Sr₄Zn (I4/m) | r2SCAN | elastic constant (C11) 21.2 GPa | elastic constant (C12) 15.8 GPa | elastic constant (C13) 6.4 GPa | elastic constant (C33) 33.7 GPa | elastic constant (C44) 9.8 GPa | elastic constant (C66) 12.8 GPa
InGa2As3 (Cc), As vacancy, site 4a at 0.36 0.41 0.11 | r2SCAN+rVV10 with HSE06 band edges | unpaired electrons (charge +1) 0.00 | unpaired electrons (charge 0) 1 | unpaired electrons (charge -1) 0.00
MgVP2O7 (P-1) | r2SCAN+U | Curie temperature 3.5 K | mean field temperature 6.2 K | Curie Weiss temperature 6.2 K | magnon bandwidth 1.9 meV | spin wave stiffness 3.1 meV Å² | exchange stiffness 0.03 pJ/m
CsNaHfS₃ (Cmcm) | r2SCAN+rVV10 | energy above hull 40 meV/atom | cohesive energy 4.69 eV/atom | density 4.25 g/cm³ | formation energy with spin-orbit coupling -1.714 eV/atom